Compound  Symmetry  Method  Result
Cu2ZnSiSSe3  Cm  r2SCAN  cell volume V 324.2 Å³; number of formula units Z 2
SmIn2O4Cl  P4/mmm  SOGGA  cell volume 121.4 Å³; number of atoms in the cell 8
Li6MgH8  Fm-3m  r2SCAN  conventional cell volume 541.2 Å³; number of atoms in the cell 60
Rh3PdGa2  P-3m1  HSE06  conventional cell volume 82.96 Å³; number of atoms in the cell 6; volume per atom 13.83 Å³